{"formula": "Ti4Y4Si3Ge", "sg": "I4mm, tetragonal", "xc": "r²SCAN", "cell volume V [Å³]": 496.6, "number of formula units Z": 2, "volume per atom [Å³]": 20.69}
{"formula": "WSnCu6Se4S4", "sg": "Imm2, orthorhombic", "xc": "r²SCAN", "volume of the conventional unit cell (Z = 2) [Å³]": 674.3}
{"formula": "MoTaHfS6", "sg": "R3, rhombohedral", "xc": "LDA", "remark": "doubtful", "conventional cell volume (hexagonal axes, Z = 3) [Å³]": 486.1, "volume per atom [Å³]": 18.00}
{"formula": "ZrMo3N4", "sg": "P-6m2, hexagonal", "xc": "PBEsol", "cell volume V [Å³]": 82.20, "number of atoms in the cell": 8}
{"formula": "Ga5AlNi2Ru4", "sg": "I4mm, tetragonal", "xc": "r²SCAN", "unit-cell volume [Å³]": 311.6, "number of formula units Z": 2}
{"formula": "Mg2GeSe4", "sg": "Fd-3m, cubic", "xc": "HSE06", "unit cell volume [Å³]": 1278, "number of atoms in the cell": 56}
{"formula": "SnPt4U", "sg": "F-43m, cubic", "xc": "MACE-MPA-0 (machine-learned potential)", "conventional cell volume [Å³]": 444.4, "number of formula units Z": 4}
{"formula": "GeMg2Se3", "sg": "P-3m1, trigonal", "xc": "PBE", "volume of the unit cell [Å³]": 130.1, "number of formula units Z": 1}